Computed values

With SevenNet-0 (machine-learned potential), we obtain for ScBiSb2Se3Te3 (Pm) a volume of the conventional unit cell (10 atoms) of 319.8 Å³. Calculations on zinc oxide (P4/nmm) with r2SCAN+rVV10 yield a unit cell volume of 52.48 Å³ and a number of formula units Z of 2. With r2SCAN+rVV10, we obtain for RbGeBr3 (P212121) a cell volume (Z = 4) of 650.0 Å³. With AM05, we obtain for hcp thulium (P6$_3$/mmc) a unit cell volume of 58.06 Å³ and a number of atoms in the cell of 2. With r2SCAN+rVV10, we obtain for SnSTe (P2$_1$/c) a unit cell volume (12 atoms) of 397.4 Å³ and a volume per atom of 33.12 Å³. Calculations on Cs$_2$AgCrCl$_6$ (P$\bar{3}$m1) with r2SCAN+rVV10 yield a volume of the conventional unit cell (10 atoms) of 276.4 Å³. Calculations on Na5AuO3 (C2/m) with r2SCAN yield a unit-cell volume of 272.2 Å³ and a number of atoms in the cell of 18. Calculations on CuGaSeS (Cc) with r2SCAN+rVV10 yield a unit-cell volume (16 atoms) of 318.1 Å³. With r2SCAN, we obtain for BaMgPd (Pnma) a unit-cell volume (Z = 4) of 332.9 Å³. Calculations on K$_2$BaO$_2$ (R$\bar{3}$m) with r2SCAN+D4 yield a unit cell volume (hexagonal axes) of 348.6 Å³ and a number of formula units Z of 3. With PBEsol, we obtain for Ta$_5$WRu$_4$ (P4/mmm) a unit cell volume of 157.0 Å³ and a number of formula units Z of 1. Calculations on ordered ZnSn$_{0.5}$Ge$_{0.5}$P$_2$ (I$\bar{4}$) with HSE12s yield a conventional cell volume (16 atoms) of 342.5 Å³. Calculations on ordered NaMgSb$_{0.75}$P$_{0.25}$ (Cm) with r2SCAN yield a unit cell volume (24 atoms) of 728.6 Å³ and a volume per atom of 30.36 Å³. With MEAM (force field), we obtain for L10 CuPd (P4/mmm) a volume of the conventional unit cell of 25.41 Å³ and a number of formula units Z of 1. Calculations on BeCo$_2$Si (Fm$\bar{3}$m) with PBEsol yield a unit cell volume (Z = 4) of 149.5 Å³. With MS-PBEl, we obtain for LiVOsPb (F-43m) a cell volume V of 247.6 Å³, a number of formula units Z of 4 and a volume per atom of 15.47 Å³. With SCAN, we obtain for ordered ZnS$_{0.25}$Se$_{0.75}$ (P$\bar{6}$m2) a cell volume V of 181.6 Å³ and a number of atoms in the cell of 8. Calculations on Ti$_3$Ir$_2$NiAl$_3$ (P$\bar{6}$2m) with r2SCAN+rVV10 yield a unit cell volume (Z = 1) of 131.4 Å³. With r2SCAN+rVV10, we obtain for SrPdO$_3$ (Pnma) a volume of the unit cell (Z = 4) of 266.8 Å³ and a volume per atom of 13.34 Å³. Calculations on Bi2OTe2 (Cmc21) with PBEsol yield a unit cell volume of 561.6 Å³ and a number of formula units Z of 4. Calculations on KPt2 (Fd-3m) with r2SCAN yield a unit cell volume of 465.1 Å³, a number of formula units Z of 8 and a volume per atom of 19.38 Å³. With r2SCAN, we obtain for Hf$_3$Ti$_3$N$_5$ (Cm) a cell volume V of 253.4 Å³, a number of atoms in the cell of 22 and a volume per atom of 11.52 Å³. Calculations on LaAuIn (P$\bar{6}$m2) with r2SCAN yield a unit-cell volume of 156.5 Å³ and a number of atoms in the cell of 6. With PET-OMat-S (machine-learned potential), we obtain for CaCdZn$_2$Te$_4$ (P$\bar{4}$m2) a unit cell volume (Z = 1) of 277.5 Å³. With r2SCAN, we obtain for W$_2$AlB$_6$ (R$\bar{3}$m) a unit-cell volume (hexagonal axes, 27 atoms) of 240.0 Å³. Calculations on TaAlCo$_2$Cu$_2$ (Imm2) with r2SCAN yield a unit cell volume (12 atoms) of 149.0 Å³. Calculations on yttrium orthoaluminate (R3) with SevenNet-l3i5 (machine-learned potential) yield a unit-cell volume (hexagonal axes) of 372.7 Å³ and a number of atoms in the cell of 30. With PBEsol, we obtain for TiRuIrAl (P4mm) a conventional cell volume of 55.21 Å³ and a number of atoms in the cell of 4. Calculations on Cd$_2$Hg$_2$ZnSTe$_4$ (Cm) with MACE-MPA-0 (machine-learned potential) yield a volume of the conventional unit cell of 662.8 Å³ and a number of formula units Z of 2. Calculations on HgTe (F-43m) with Stillinger-Weber (force field) yield a volume of the conventional unit cell (8 atoms) of 269.6 Å³. With PBE, we obtain for SrGdCu$_{10}$ (P6/mmm) a unit cell volume of 189.2 Å³, a number of atoms in the cell of 12 and a volume per atom of 15.77 Å³. Calculations on Al$_4$PN$_3$ (P$\bar{4}$3m) with PBEsol yield a conventional cell volume of 101.0 Å³ and a number of atoms in the cell of 8.